Computed values

formula & symmetry & functional & remark & total magnetic moment [μB/formula unit] \\
\hline
YSr$_{2}$N$_{2}$ & Pmmn & r²SCAN & the magnetic order is undecided & 0.28 \\